formula	symmetry	functional	result
Cd₅S₄Se	R3m	PET-OMat-S (machine-learned potential)	unit cell volume (hexagonal axes) 806.3 Å³; number of formula units Z 3
NaBaBr₃	Pnma	DFT-r2SCAN	unit cell volume 647.8 Å³; number of formula units Z 4
NbAsTe	Immm	r2SCAN+rVV10	unit cell volume (12 atoms) 253.2 Å³
Heusler Co₂ZnGe	-	DFT-r2SCAN	unit cell volume 184.3 Å³; number of atoms in the cell 16; volume per atom 11.52 Å³
Cu₃AgZn₂Si₂S₈	C2	PET-OMAD-S (machine-learned potential)	unit cell volume 581.6 Å³; number of atoms in the cell 32
TiPd2Cu	I4/mmm	PET-OMat-S (machine-learned potential)	unit cell volume 115.2 Å³; number of atoms in the cell 8
Ca₂Sn₃O₈	C2/m	mBEEF	unit cell volume 367.4 Å³; number of atoms in the cell 26
ZrCo₄Al	F4̄3m	DFT-r2SCAN	unit cell volume 312.5 Å³; number of formula units Z 4
Na₂GeSeTe	P2₁/m	DFT-PBEsol	unit cell volume (10 atoms) 287.8 Å³
HoAu₄	P2₁/m	DFT-PBE	unit cell volume (Z = 4) 391.4 Å³
Hf2Ti2CN3	Pmm2	PET-OMAD-S (machine-learned potential)	unit cell volume 84.66 Å³; number of formula units Z 1
Pa2Se3	Pnma	DFT-r2SCAN	unit cell volume 501.0 Å³; number of formula units Z 4
Cd4TeSe3	P-43m	PET-MAD-S 1.6 (machine-learned potential)	unit cell volume 243.3 Å³; number of formula units Z 1
ScYIr₄	F4̄3m	rVV10	unit cell volume 433.5 Å³; number of formula units Z 4; volume per atom 18.06 Å³
La₂O(CN₂)₂	C2/c	DFT-PBE	unit cell volume (36 atoms) 508.0 Å³; volume per atom 14.11 Å³
MgPd₂	Fd3̄m	r2SCAN+SOC	unit cell volume (24 atoms) 404.8 Å³
Sr₂TaO₂S₂	Imm2	DFT-PBE	unit cell volume (14 atoms) 279.4 Å³
beta-niobium subcarbide	-	PET-OMat-S (machine-learned potential)	unit cell volume 128.4 Å³; number of formula units Z 3; volume per atom 14.27 Å³
NbWNi2Ge2	Pmn21	DFT-r2SCAN	unit cell volume 165.0 Å³; number of atoms in the cell 12
Sb3AsS6	P-1	r2SCAN+rVV10	unit cell volume (Z = 2) 510.0 Å³
CaV₂O₆ (calcium metavanadate)	C2/m	optB86b-vdW	unit cell volume 248.6 Å³; number of atoms in the cell 18
TiTaGe₂Si₂	F222	vdW-DF	unit cell volume (24 atoms) 388.4 Å³; volume per atom 16.18 Å³
BiMnGaO₅	Pbam	r2SCAN+U	unit cell volume 368.6 Å³; number of formula units Z 4
MnFeCo	P3m1	MEAM (force field)	unit cell volume (3 atoms) 35.01 Å³; volume per atom 11.67 Å³
YSbO₄	I4₁/a	DFT-r2SCAN	unit cell volume 302.4 Å³; number of atoms in the cell 24
CaRhIr₂B₂	Cmmm	DFT-r2SCAN	unit cell volume 158.2 Å³; number of atoms in the cell 12; volume per atom 13.18 Å³
RuIrCo₆	Pmm2	DFT-PBEsol	unit cell volume 90.80 Å³; number of formula units Z 1
Li₂MnF₄	Pc	DFT-PBE	unit cell volume 200.1 Å³; number of formula units Z 2
half-Heusler LiBeN	-	DFT-r2SCAN	unit cell volume 81.60 Å³; number of atoms in the cell 12; volume per atom 6.800 Å³
PaSnN₃	R3c	optB86b-vdW	unit cell volume (hexagonal axes) 424.2 Å³; number of atoms in the cell 30
fresnoite-type K₂V₃O₈	-	r2SCAN+U	unit cell volume 419.6 Å³; number of formula units Z 2
Zr₃Ge₃N₈	R3	DFT-PBEsol	unit cell volume (hexagonal axes, 42 atoms) 524.2 Å³; volume per atom 12.48 Å³